Computed values

## B1 MgSe
RPA@r2SCAN results
energy relative to zinc blende: -4.76 meV/atom